DFT results

[PET-MAD-S 1.6 (machine-learned potential)] Ba3Ca4 (I4/mmm), (001) surface, 15.5 Å film: surface energy = 0.28 J/m2
[r2SCAN+rVV10] Cs₅AuO₂(CO₃) (Pmm2): electron mass (along b) = 0.92 m_e, electron mass (along a) = 1.1 m_e, electron mass (along c) = 3.0 m_e
[MACE-MPA-0 (machine-learned potential)] Pd6CuAuIn2 (P-1), 2 + 2 superlattice: volume = 16.3 Å³/atom
[r2SCAN+rVV10] GaAlAs₂ (P4₁2₁2): net magnetic moment = 0.00 μB/atom
[DFT-PBEsol] PbCu₂O₃ (Cmmm): volume = 13.5 Å³/atom
[r2SCAN with HSE06 band edges] alpha-zinc pyrovanadate, vanadium antisite on the Zn site: unpaired electrons (charge +3) = 0.00, unpaired electrons (charge +2) = 1, unpaired electrons (charge +1) = 2, unpaired electrons (charge 0) = 3
[HSE06 on a learned potential's paths] Cu₂In₂Se₃S (C2), Cu vacancy migration, ion charge: 1, path: the easiest: migration barrier = 1.10 eV
[SevenNet-l3i5 (machine-learned potential)] Ba4CaInAl5 (P-6m2), neutral In-on-Ca antisite, 44-atom cell, from the pure elements: formation energy = 0.11 eV
[r2SCAN with HSE06 band edges] Ba₄B₂ON₄ (Cmce), Co substitutional on Ba, 8f (0, 0.19, 0.31), growth conditions giving the lowest defect formation energy: formation energy with Fermi level at valence band top (charge +3) = 1.69 eV, formation energy with Fermi level at valence band top (charge 0) = 3.01 eV, formation energy with Fermi level at valence band top (charge -1) = 5.30 eV, formation energy with Fermi level at valence band top (charge -2) = 8.42 eV
[DFT-HSE06] BeZn₂Te₃ (Cc): formation energy = -0.57 eV/atom
[DFT-r2SCAN] Cu3As0.25Fe0.75S4 (I-42m), random alloy: volume = 17.8 Å³/atom
[HSE06 + spin-orbit coupling] Ag₂MgSiS₄ (I4̄), hole carriers: Seebeck coefficient at 600 K (doping 1e+18 per cm³) = 743 μV/K, Seebeck coefficient at 600 K (doping 1e+19 per cm³) = 544 μV/K, Seebeck coefficient at 600 K (doping 1e+20 per cm³) = 348 μV/K, Seebeck coefficient at 600 K (doping 1e+21 per cm³) = 166 μV/K